Calculated properties

According to r²SCAN, TbCoSi (space group Pnma) has a field gradient Vzz (Co) of 4.66 ×10²¹ V/m², a field gradient's asymmetry (Co) of 0.99, a quadrupole coupling size (Co) of 47.3 MHz, a highest NQR line (Co) of 9.06 MHz, a field gradient Vzz (Si) of 1.66 ×10²¹ V/m² and a field gradient's asymmetry (Si) of 0.08.